Simulation summary

With r2SCAN, we obtain for SnTaS2 in P-6m2 a states at the Fermi level per eV per atom of its element (Sn 5s) of 0.10, a states at the Fermi level per eV per atom of its element (Sn 5p) of 0.24, a states at the Fermi level per eV per atom of its element (Ta 5d) of 0.51 and a states at the Fermi level per eV per atom of its element (S 3p) of 0.077. With r2SCAN, we obtain for PtRuTa₂ in I4/mmm a states at the Fermi level per eV per atom of its element (Ta 5d) of 0.78, a states at the Fermi level per eV per atom of its element (Ru 4d) of 0.43 and a states at the Fermi level per eV per atom of its element (Pt 5d) of 0.18. With r2SCAN, we obtain for gamma''-Ni₃Nb in I4/mmm a states at the Fermi level per eV per atom of its element (Nb 4d) of 0.52 and a states at the Fermi level per eV per atom of its element (Ni 3d) of 0.25. With r2SCAN, we obtain for Pt₃PdLa₄ in Pmm2 a states at the Fermi level per eV per atom of its element (La 5d) of 0.91, a states at the Fermi level per eV per atom of its element (La 4f) of 0.092, a states at the Fermi level per eV per atom of its element (Pd 4d) of 0.097 and a states at the Fermi level per eV per atom of its element (Pt 5d) of 0.11. Calculations on RhNi₂Ba in R3̄m with r2SCAN yield a states at the Fermi level per eV per atom of its element (Ba 5d) of 0.11, a states at the Fermi level per eV per atom of its element (Ni 3d) of 1.73 and a states at the Fermi level per eV per atom of its element (Rh 4d) of 1.93. Calculations on Zn₃Cu₂Ca₂ in C2/m with r2SCAN yield a states at the Fermi level per eV per atom of its element (Ca 3d) of 0.57, a states at the Fermi level per eV per atom of its element (Cu 3d) of 0.068 and a states at the Fermi level per eV per atom of its element (Zn 3d) of 0.008. Calculations on Pt₃RhSc₂Si₄ in P4̄m2 with r2SCAN yield a states at the Fermi level per eV per atom of its element (Sc 3d) of 0.78, a states at the Fermi level per eV per atom of its element (Rh 4d) of 0.36, a states at the Fermi level per eV per atom of its element (Pt 5d) of 0.17 and a states at the Fermi level per eV per atom of its element (Si 3p) of 0.25. With r2SCAN, we obtain for Sc₁₀C₃Bi₄ in I4/mmm a states at the Fermi level per eV per atom of its element (Sc 3d) of 1.03, a states at the Fermi level per eV per atom of its element (C 2p) of 0.077, a states at the Fermi level per eV per atom of its element (Bi 6s) of 0.016 and a states at the Fermi level per eV per atom of its element (Bi 6p) of 0.084. Calculations on Cu₄BiBa₂O₈ in Cmmm with r2SCAN+U yield a states at the Fermi level per eV per atom of its element (Ba 5d) of 0.016, a states at the Fermi level per eV per atom of its element (Bi 6s) of 0.14, a states at the Fermi level per eV per atom of its element (Bi 6p) of 0.001, a states at the Fermi level per eV per atom of its element (Cu 3d) of 0.16 and a states at the Fermi level per eV per atom of its element (O 2p) of 0.18. Calculations on Zn₃Cu₂Hf₃ in P6̄2m with r2SCAN yield a states at the Fermi level per eV per atom of its element (Hf 5d) of 1.46, a states at the Fermi level per eV per atom of its element (Cu 3d) of 0.23 and a states at the Fermi level per eV per atom of its element (Zn 3d) of 0.021. Calculations on Cu₄Hf₃Si₂ in P6̄2m with r2SCAN yield a states at the Fermi level per eV per atom of its element (Hf 5d) of 0.62, a states at the Fermi level per eV per atom of its element (Cu 3d) of 0.11 and a states at the Fermi level per eV per atom of its element (Si 3p) of 0.11. Calculations on Sn₃Ti₄Hf₂C₃ in C2/c with r2SCAN yield a states at the Fermi level per eV per atom of its element (Hf 5d) of 0.45, a states at the Fermi level per eV per atom of its element (Ti 3d) of 0.77, a states at the Fermi level per eV per atom of its element (Sn 5s) of 0.022, a states at the Fermi level per eV per atom of its element (Sn 5p) of 0.21 and a states at the Fermi level per eV per atom of its element (C 2p) of 0.051.